Computed values

[diffusion Monte Carlo on cohesion (with LDA's fixed nodes, against r2SCAN+rVV10)] Ba2Sb2O7 [Imma, orthorhombic]: cohesive energy correction ΔE_coh from diffusion quantum Monte Carlo = -0.08 eV atom⁻¹